We ran r2SCAN meta-GGA on NbV2Al (P4/mmm) and found that its energy above hull is 136 meV/atom, its cohesive energy is 5.04 eV/atom, its states at Fermi level is 0.48 per eV per atom, its unenhanced Sommerfeld coefficient is 4.52 mJ/(mol K²) and its density is 5.88 g/cm³. When Sr4AgAu3 (Pmm2) is calculated with r2SCAN meta-GGA, the energy above hull is 2 meV/atom, the cohesive energy is 3.23 eV/atom, the states at Fermi level is 0.62 per eV per atom, the unenhanced Sommerfeld coefficient is 11.60 mJ/(mol K²), the density is 7.27 g/cm³ and the formation energy with spin-orbit coupling is -0.688 eV/atom. We ran r2SCAN meta-GGA on Zr5Ga2Si2 (Cmce) and found that its energy above hull is 77 meV/atom, its cohesive energy is 5.59 eV/atom, its states at Fermi level is 0.62 per eV per atom, its unenhanced Sommerfeld coefficient is 13.05 mJ/(mol K²) and its density is 6.22 g/cm³. When Sr2NiSi2 (C2/m) is calculated with r2SCAN meta-GGA, the energy above hull is 113 meV/atom, the cohesive energy is 3.95 eV/atom, the states at Fermi level is 0.57 per eV per atom, the unenhanced Sommerfeld coefficient is 6.70 mJ/(mol K²) and the density is 4.13 g/cm³. We ran r2SCAN meta-GGA on Y2Au3Ga4Al (P-4m2) and found that its energy above hull is 10 meV/atom, its cohesive energy is 4.02 eV/atom, its states at Fermi level is 0.35 per eV per atom, its unenhanced Sommerfeld coefficient is 8.3 mJ/(mol K²), its density is 9.30 g/cm³ and its formation energy with spin-orbit coupling is -0.700 eV/atom. We ran r2SCAN meta-GGA on Ca2Au6Zn3 (R-3c) and found that its energy above hull is 0.0 meV/atom, its cohesive energy is 3.21 eV/atom, its states at Fermi level is 0.32 per eV per atom, its unenhanced Sommerfeld coefficient is 8.2 mJ/(mol K²), its density is 11.25 g/cm³ and its formation energy with spin-orbit coupling is -0.577 eV/atom. We ran r2SCAN+U+rVV10 on K2AgCuBr5 (Cmc21) and found that its energy above hull is 33 meV/atom, its states at Fermi level is 0.60 per eV per atom, its unenhanced Sommerfeld coefficient is 12.78 mJ/(mol K²) and its density is 4.22 g/cm³. When Zr3CoCu2 (Cmmm) is calculated with r2SCAN meta-GGA, the energy above hull is 39 meV/atom, the cohesive energy is 5.11 eV/atom, the states at Fermi level is 0.56 per eV per atom, the unenhanced Sommerfeld coefficient is 7.86 mJ/(mol K²) and the density is 7.44 g/cm³. We ran r2SCAN meta-GGA on Ra2EuRhO6 (Fm-3m) and found that its energy above hull is 0.0 meV/atom, its cohesive energy is 5.07 eV/atom, its states at Fermi level is 0.29 per eV per atom, its unenhanced Sommerfeld coefficient is 6.8 mJ/(mol K²), its density is 8.70 g/cm³ and its formation energy with spin-orbit coupling is -2.325 eV/atom. When HfNbRu2 (P4/mmm) is calculated with r2SCAN meta-GGA, the energy above hull is 66 meV/atom, the cohesive energy is 6.87 eV/atom, the states at Fermi level is 0.83 per eV per atom, the unenhanced Sommerfeld coefficient is 7.80 mJ/(mol K²), the density is 12.07 g/cm³ and the formation energy with spin-orbit coupling is -0.526 eV/atom. When Ca2Ag3Ge (Fmmm) is calculated with r2SCAN meta-GGA, the energy above hull is 73 meV/atom, the cohesive energy is 3.11 eV/atom, the states at Fermi level is 0.36 per eV per atom, the unenhanced Sommerfeld coefficient is 5.10 mJ/(mol K²) and the density is 5.76 g/cm³. When Nb2V3Mo3 (Immm) is calculated with r2SCAN meta-GGA, the energy above hull is 54 meV/atom, the cohesive energy is 5.54 eV/atom, the states at Fermi level is 0.88 per eV per atom, the unenhanced Sommerfeld coefficient is 16.56 mJ/(mol K²) and the density is 8.54 g/cm³. When La3Rh6Bi5 (Pmmn) is calculated with r2SCAN meta-GGA, the energy above hull is 23 meV/atom, the cohesive energy is 4.60 eV/atom, the states at Fermi level is 0.56 per eV per atom, the unenhanced Sommerfeld coefficient is 18.6 mJ/(mol K²), the density is 10.66 g/cm³ and the formation energy with spin-orbit coupling is -0.570 eV/atom. When TaVNiPt (Pmmm) is calculated with r2SCAN meta-GGA, the energy above hull is 71 meV/atom, the cohesive energy is 6.18 eV/atom, the states at Fermi level is 0.68 per eV per atom, the unenhanced Sommerfeld coefficient is 6.36 mJ/(mol K²), the density is 14.42 g/cm³ and the formation energy with spin-orbit coupling is -0.445 eV/atom. When Rh4AuGa3 (P4/mmm) is calculated with r2SCAN meta-GGA, the energy above hull is 50 meV/atom, the cohesive energy is 4.72 eV/atom, the states at Fermi level is 0.42 per eV per atom, the unenhanced Sommerfeld coefficient is 7.92 mJ/(mol K²), the density is 11.99 g/cm³ and the formation energy with spin-orbit coupling is -0.507 eV/atom. We ran r2SCAN+U on Bi2NiOsO8 (P-1) and found that its energy above hull is 55 meV/atom, its states at Fermi level is 0.017 per eV per atom, its unenhanced Sommerfeld coefficient is 0.5 mJ/(mol K²), its density is 7.69 g/cm³ and its formation energy with spin-orbit coupling is -1.119 eV/atom.